## HgZn3Se2Te2 [R3m], +2% uniaxial strain along [1-100]
Stillinger-Weber (force field) results
lowest optical phonon at the zone centre (negative if imaginary): 37.17 cm⁻¹

## ZrSSe [P2/m, monoclinic], two-dimensional crystal, 3 layers thick
vdW-DF3-opt2 results
surface electron affinity: 5.6 eV

## NaV<sub>6</sub>O<sub>11</sub> [Cmc2<sub>1</sub>, orthorhombic]
r2SCAN+U results
net magnetic moment: 0.5 μB per atom

## AgHgBr<sub>2</sub>Cl [P2<sub>1</sub>/m, monoclinic]
r2SCAN+rVV10 results
hole mass (along b): 0.53 m_e
hole mass (along a): 1.6 m_e